Simulation summary

1. V2CrCo in P4/mmm, (110) surface plane, 8.1 Å thick film: PBEsol+DMFT coefficient of the T-linear term in the electronic heat capacity 18.272 mJ/(mol K²)
2. Hf3Zr3RuSb2 in P-62m: PBEsol+DMFT coefficient of the T-linear term in the electronic heat capacity 22.518 mJ/(mol K²)
3. La2Rh2Au in P4/mbm, (100) surface, 3.7 Å film: PBEsol+DMFT coefficient of the T-linear term in the electronic heat capacity 7.325 mJ/(mol K²)
4. PtRu in R-3m: PBEsol+DMFT coefficient of the T-linear term in the electronic heat capacity 8.764 mJ/(mol K²)
5. NbMoSnC in P-3m1: PBEsol+DMFT coefficient of the T-linear term in the electronic heat capacity 5.960 mJ/(mol K²)
6. ScNbMoGa in P4mm, under biaxial strain of -0.5% in the (110) plane: PBEsol+DMFT coefficient of the T-linear term in the electronic heat capacity 6.956 mJ/(mol K²)
7. V2GeN in P63/mmc: PBEsol+DMFT coefficient of the T-linear term in the electronic heat capacity 12.712 mJ/(mol K²)
8. TiGaBr6 in R-3: PBEsol+DMFT coefficient of the T-linear term in the electronic heat capacity 8.136 mJ/(mol K²)